Task: estimate the r²SCAN+rVV10 result for Hg2GeSiP4 (I-4).
Answer: conventional cell volume (16 atoms) 344.3 Å³

Q: What does PET-OMAD-S+D3(BJ) (machine-learned potential) give for cubic ScLu3Sb4 (Pm-3m, no. 221)?
A: The unit cell volume is 204.4 Å³, the number of formula units Z is 1 and the volume per atom is 25.55 Å³.

Q: What does PET-OMat-S (machine-learned potential) give for rhombohedral SrSiO3 (R-3, no. 148)?
A: The volume of the conventional unit cell (hexagonal axes) is 360.2 Å³ and the number of formula units Z is 6.

Q: What does HSEsol give for Ag2Sn (P-1)?
A: The unit cell volume (Z = 2) is 115.1 Å³.

Q: What does PET-OMat-S (machine-learned potential) give for K2SiCl6 (Fm-3m)?
A: The unit cell volume is 968.5 Å³, the number of atoms in the cell is 36 and the volume per atom is 26.90 Å³.

Q: What does r2SCAN give for NiAs-type BeSe?
A: The conventional cell volume (4 atoms) is 59.33 Å³ and the volume per atom is 14.83 Å³.

Q: What does PET-OMAD-S (machine-learned potential) give for CaRh2Si2 (I4/mmm)?
A: The unit cell volume is 163.1 Å³, the number of formula units Z is 2 and the volume per atom is 16.31 Å³.

Task: estimate the AM05 result for AgCd2InSe4 (Cm).
Answer: unit cell volume (16 atoms) 448.7 Å³

Q: What does r²SCAN+D3(BJ) give for cubic Cu2O3 (Pn-3m, no. 224)?
A: The unit cell volume is 99.26 Å³ and the number of formula units Z is 2.

Task: estimate the r2SCAN result for Sc4FeAl3 (P4/mmm).
Answer: unit-cell volume (8 atoms) 145.5 Å³

Q: What does rVV10 give for triclinic C12H8N2Se4 (P-1, no. 2)?
A: The cell volume V (Z = 1) is 320.3 Å³.

Task: estimate the PBE+SOC result for cubic CdRbF3.
Answer: conventional cell volume (Z = 1) 90.80 Å³